Calculated properties

* MgCd2ZnO4 (R3m): DFT-LDA unit cell volume (hexagonal axes) 326.4 Å³, number of atoms in the cell 24
* Ru2ZnO6 (P4_2/mnm): MACE-MPA-0 (machine-learned potential) unit cell volume 199.1 Å³, number of atoms in the cell 18, volume per atom 11.06 Å³
* NaSrAuHgAs2 (P21/m): r²SCAN+rVV10 unit cell volume (12 atoms) 285.2 Å³, volume per atom 23.77 Å³
* ZrIrCuAl (F-43m): SevenNet-l3i5 (machine-learned potential) unit cell volume 246.5 Å³, number of atoms in the cell 16